Sc2MoO6 (P4_2/mnm) | PBEsol's harmonic phonons | band-gap ZPR (fixed lattice) -459 meV | band gap renormalization at room temperature (fixed lattice) -500 meV
LaYN2 (P4/nmm) | r2SCAN+rVV10 | calculated E_gap 0.05 eV
Ta2W2Ru (Fmmm) | MACE-MPA-0 (machine-learned potential) | cell volume per atom 16.4 Å³/atom
CO (Pnma) | r2SCAN+rVV10 | formation energy per atom -0.35 eV/atom
K2MgPt2O6 (C2/m) | r2SCAN | electron density-of-states effective mass 3.7 mₑ | conduction-band effective DOS at room temperature 1.8e+20 per cm³ | energy separation between the two lowest conduction bands 0.42 eV | effective mass of holes 2.4 mₑ | hole density-of-states effective mass 3.2 mₑ | VB effective density of states at room temperature 1.4e+20 per cm³
Ba5Mn3O12F (P63/m), (0001) surface, ending in half a plane of Ba over 3 O | r2SCAN+U | surface energy per unit area 0.48 J m-2
NaSrSb (P6_3/mmc) | r2SCAN+rVV10 | ρ_calc 4.18 g/cm3 | decomposition energy (negative if stable) 62 meV/atom | energy of cohesion 2.92 eV/atom
full-Heusler ScPd2Sn | Ziman's formula (on r2SCAN's electron-phonon coupling, with PBEsol's spin-orbit correction) | relative increase in electron-phonon resistivity with temperature at room temperature in r²SCAN (spin-orbit correction included, if any) 0.340 % per K
Mg8Bi (I4/mmm) | r2SCAN | average Bader volume per Mg atom 19.6 Å^3 | average Bader volume per Bi atom 53.6 Å^3
CoSn3Te (P2_1) | r2SCAN+rVV10 | ħω_p 2.34 eV | √⟨v_F²⟩ 3.41 ×10⁵ m/s | resistivity–mean free path product (ρλ) 37.6 ×10⁻¹⁶ Ω m² | minimum plasma frequency 1.10 eV | maximum plasma frequency 3.42 eV | best-axis ρλ 20.6 ×10⁻¹⁶ Ω m²
C10H16B2Cl6P2 (Cmc2_1) | r2SCAN+rVV10 | E_above_hull 35 meV/atom | energy of cohesion 4.34 eV/atom | ρ_calc 1.55 g/cm3
K2TlPbCl6 (P2_1/c) | r2SCAN+rVV10 | zz component of the K electric-field-gradient tensor in its principal axis system -0.94 ×10²¹ V/m² | EFG asymmetry (K) 0.76 | modulus of the potassium nuclear quadrupole coupling e²Qq/h 1.37 MHz | highest-frequency K NQR line 0.746 MHz | zz component of the Tl electric-field-gradient tensor in its principal axis system 2.40 ×10²¹ V/m² | EFG asymmetry (Tl) 0.61
BaYFe2O5 (Pmma) | r2SCAN+U | formation energy per atom -2.61 eV/atom
(10-10) Zr2SnN surface (P6_3/mmc) | PBEsol | work function Φ 3.45 eV
Li4MnTe3 (P-3m1) | HSE06+D3 | formation energy per atom -1.06 eV/atom
La3Ir8In (R3m) | r2SCAN | bulk resistivity times mean free path along the axis where the product is largest 17.1 ×10⁻¹⁶ Ω m²
hexagonal MoSe2 (0001)/rhombohedral MgAl2Se4 (0001) | r2SCAN+rVV10 | ideal work of separation 0.243 J m-2 | shortest interfacial contact distance 3.67 angstrom | dipole potential step across the interface 0.0954 eV
Ti2Pd2Cu2InAl (P-4m2) | r2SCAN | second-order elastic constant C11 246 GPa | second-order elastic constant C12 69.4 GPa | second-order elastic constant C13 141 GPa | second-order elastic constant C33 174 GPa | second-order elastic constant C44 89.5 GPa | second-order elastic constant C66 19.2 GPa
AcCl3 (P6_3/m), substitutional Dy on the Ac site (Dy_Ac) | r2SCAN+rVV10 with HSE06 band edges (remark: 4f levels left out) | (+1/0) CTL above the VBM 1.05 eV | (+1/0) CTL below the CBM 5.32 eV | (0/-1) CTL above the VBM 6.23 eV | (0/-1) CTL below the CBM 0.14 eV
KIn(BF4)2 (P-3) | r2SCAN | E_above_hull 30 meV/atom | energy of cohesion 4.85 eV/atom | ρ_calc 2.65 g/cm3
CSb3 (P321) | r2SCAN+rVV10 | ρ_calc 6.18 g/cm3 | decomposition energy (negative if stable) 7 meV/atom | energy of cohesion 4.02 eV/atom | density of states at the Fermi energy 0.06 per eV per atom
PtGeSi (P21/c) | r2SCAN | absorptive part of the interband relative permittivity at 0.5 eV 86 | absorptive part of the interband relative permittivity at 0.75 eV 50 | absorptive part of the interband relative permittivity at 1 eV 33 | absorptive part of the interband relative permittivity at 1.25 eV 20 | absorptive part of the interband relative permittivity at 1.5 eV 15 | absorptive part of the interband relative permittivity at 2 eV 11
ScRu2IrC (P4/mmm) | r2SCAN | unscreened Drude ħω_p 4.20 eV | smallest principal value of unscreened ħω_p 3.69 eV | lowest plasmon energy ħω_pl 12.28 eV | solar absorptance α_s (opaque) 49 % | visible transmittance T_vis at a film thickness of 10 nm 17 % | spectral extent of optical hyperbolicity 0.00 eV
SrCu3Hf4O12 (Im-3) | HSE06 | calculated E_gap 3.80 eV